According to r2SCAN, KInTe₂ (space group No. 140) has a theoretical density of 4.82 g/cm³, a decomposition energy (negative if stable) of -74 meV atom⁻¹ and a crystal binding energy relative to isolated atoms of 2.84 eV per atom.

At the r2SCAN+rVV10 level, the Ga₂O₃(011̄2) (R3̄c)/LaGaO₃(110) (Pnma) interface shows a work of interfacial separation of 1.84 J m-2, a shortest nearest-neighbour distance across the interface of 1.89 angstrom and an interface dipole barrier of 0.87 eV.

According to r2SCAN+rVV10, Mg₃Ga₂Se₆ (space group No. 146) has a mean atoms-in-molecules (AIM) basin volume for Mg of 6.7 Å³, a mean atoms-in-molecules (AIM) basin volume for Ga of 14.8 Å³ and a mean atoms-in-molecules (AIM) basin volume for Se of 39.5 Å³.

At the r2SCAN+U level, CaFe4(PO4)4 (space group P-1) shows an EFG V_zz (Ca) of 5.38 ×10²¹ V/m², a η_Q(Ca) of 0.47, an unsigned quadrupole coupling constant (QCC) of Ca of 5.31 MHz and a highest-frequency Ca NQR line of 1.11 MHz.

According to HSE06, Ba₂Sb₂O₇ (space group No. 74) (at the lattice parameters of Sr₂Sb₂O₇) has a calculated energy gap of 3.46 eV.

According to r2SCAN, Mn6BP (space group C2) has an electronic density of states at the Fermi level N(E_F) of 0.54 per eV per atom.

At the r2SCAN level, Sr2Mg2Pd (space group C2/c) shows a real part of the relative permittivity at 633 nm of -9.6 and an imaginary permittivity ε″ at 633 nm of 8.7.

At the r2SCAN+rVV10 level, ordered Sc₀.₂₅In₀.₂₅Al₀.₅N (space group No. 115) shows a harmonic average of the effective mass of holes over crystal directions of 1.007 m0.